compound & space group & case & functional & remark & result \\
\hline
NbIrCo2 & Ama2 & - & DFT (LDA) & - & density of states within about 0.4 eV of the Fermi energy 1.024 states/eV per atom; largest local spin magnetic moment μ_spin 0.003 μ_B \\
Na2O7P2Pd & C2/c, no. 15 & palladium-on-sodium antisite (Pd(Na)), in the growth regime where the defect forms most readily & r2SCAN with HSE06 band edges & - & defect formation energy E^f for a mid-gap Fermi level 1.00 eV \\
zircon (O4SiZr) & - & nitrogen–nitrogen complex (N(O)–N(O)) & hybrid DFT (HSE06) & the host may rearrange around N_O–N_O(+3) & E_bind for N(O)^{1+} + N(O)^{2+} ⇌ (N(O)–N(O))^{3+} (energy released on pairing) 3.63 eV \\
NiPtScSn & F-43m, no. 216 & - & DFT (r2SCAN) & - & volume per atom 16 Å^3/atom \\
O2Sc & C2/m, no. 12 & substitutional nitrogen on the oxygen site (N(O)), Wyckoff position 4i (0.4, 0, 0.55), chemical potentials set by the decomposition products & r2SCAN with HSE06 band edges & further charges may be stable & defect formation energy E^f for a mid-gap Fermi level 4.04 eV \\
anatase (O2Ti) & - & niobium–yttrium complex (Nb(Ti)–Y(Ti)) & DFT (r2SCAN) & the host may rearrange around Nb_Ti–Y_Ti(+2) & E(2+/1+) - E_VBM 0.09 eV \\
ScNiZn5 & P4/mmm & - & DFT (r2SCAN) & - & formation energy from the elements -0.2 eV/atom \\
Ti5Zn2 & C2/m, no. 12 & - & DFT (r2SCAN) & - & density ρ 5.38 g cm⁻³ \\
Zr2Se3S3 & Pm & - & r2SCAN+rVV10 & - & one-dimensional rms displacement of Zr atoms at 298 K 0.083 angstrom; one-dimensional rms displacement of Se atoms at 298 K 0.091 angstrom; one-dimensional rms displacement of S atoms at 298 K 0.106 angstrom \\
Ba2BiRh4Sn3 & P-4m2, no. 115 & - & DFT (r2SCAN) & - & nearest-neighbour Rh–Sn distance 2.68 angstrom; nearest-neighbour Rh–Bi distance 2.74 angstrom; nearest-neighbour Ba–Rh distance 3.50 angstrom \\
Mg2O8Pd3 & C2/m, no. 12 & - & DFT (r2SCAN) & - & bulk modulus B0 137 GPa \\
Ti2NbRh & P4/mmm & - & DFT (r2SCAN) & - & absorption cross section per unit volume of a small sphere in water from 400 to 700 nm 13 μm²/μm³; absorption cross section per unit volume of a small sphere in water from 700 to 1350 nm 3.7 μm²/μm³ \\
FeIrMn2 & P3_121, no. 152 & - & DFT (r2SCAN) & - & largest atomic magnetic moment 3.64 μ_B; volume magnetization μ0M 0.00 T; absolute value of the spin polarization at EF 0.00 %; ferromagnetic stabilization energy relative to the lowest competing magnetic order -249 meV per magnetic atom \\
IrLi4O4 & I4/m, no. 87 & - & DFT-PBEsol & not the ground state; doubtful: two programs disagree under PBEsol & net magnetic moment μ 0.3 Bohr magnetons per atom \\
BC3Fe2 & Fmm2, no. 42 & - & SCAN+rVV10 & - & net magnetic moment μ 0.8 Bohr magnetons per atom \\
LaGaSe2 & P21 & +3% biaxial strain in the (001) plane & DFT-PBEsol & - & softest optical mode frequency at q = 0 (negative if unstable) 45.27 1/cm \\